Computed values

[hybrid DFT (HSE06)] Ti7Ge16OsO48 (P2) (remark: the magnetic order is undecided): magnetic moment = 2.00 μB per formula unit
[DFT (r2SCAN)] tetragonal EuRhAl4Si2 (P4/mmm): magnetic moment = 0.00 μB per formula unit
[DFT (r2SCAN)] monoclinic Y8Sc23CrO48 (P2) (remark: the magnetic order is undecided): magnetic moment = 3.00 μB per formula unit
[r²SCAN+rVV10] CaAl2Te4 (C2/c): magnetic moment = 0.00 μB per formula unit
[r²SCAN+U] tetragonal Cu3Be2O5 (P42/mmc): magnetic moment = 0.00 μB per formula unit
[DFT (r2SCAN)] monoclinic CaLaCu4 (C2/m): magnetic moment = 0.00 μB per formula unit
[DFT (r2SCAN)] orthorhombic La3SnVO8 (Cmcm): magnetic moment = 0.00 μB per formula unit
[r²SCAN+rVV10] cubic Cs2LiGdI6 (Fm-3m): magnetic moment = 7.0 μB per formula unit